First-principles data

We ran r2SCAN meta-GGA on HfTiCo2Ir2Ga2 [P-4m2, no. 115] and found that its electrons per atom (filled shells, Ir 5d) is 8.0, its band centre from the Fermi level (filled shells, Ir 5d) is -3.41 eV, its electrons per atom (filled shells, Ga 4s) is 1.1, its band centre from the Fermi level (filled shells, Ga 4s) is -7.83 eV, its electrons per atom (filled shells, Ga 4p) is 2.6 and its band centre from the Fermi level (filled shells, Ga 4p) is -3.98 eV.
We ran r2SCAN+rVV10 and r2SCAN on skutterudite Sn3Ir2Te3 and found that its electron Frohlich coupling is 0.224, its electron polaron binding is 4.5 meV, its electron polaron mass is 0.26 m_e, its hole Frohlich coupling is 0.155, its hole polaron binding is 3.1 meV and its hole polaron mass is 0.12 m_e.
We ran HSE06 hybrid DFT on C16H14Cl2N2O2 [P-1, no. 2] and found that its calculated band gap is 2.64 eV.
We ran r2SCAN meta-GGA on atacamite (Cu2(OH)3Cl) (at 300 K) and found that its frequency below which heat is carried in 100 nm grains (50%) is 62 cm-1 and its frequency below which heat is carried in 100 nm grains (90%) is 167 cm-1.
We ran HSE06 hybrid DFT on Ca4IrO6 [R-3c, no. 167] and found that its electron effective mass is 3.40 electron masses.
We ran r2SCAN meta-GGA on GaCr3Se5 [C2/m, no. 12] and found that its mean field temperature is 265 K and its Curie Weiss temperature is 225 K.
When Ca2Mg2Zn15 [R-3m, no. 166] is calculated with r2SCAN meta-GGA, the plasma frequency is 5.14 eV, the rms Fermi velocity is 7.35 ×10⁵ m/s, the resistivity times mean free path is 14.6 ×10⁻¹⁶ Ω m², the lowest plasma frequency is 4.88 eV, the highest plasma frequency is 5.26 eV and the resistivity times mean free path along best axis is 14.2 ×10⁻¹⁶ Ω m².
When Sr2VN3 [C2/c, no. 15] (at 300 K) is calculated with r2SCAN meta-GGA, the frequency below which heat is carried (50%) is 74 cm-1 and the frequency below which heat is carried (90%) is 377 cm-1.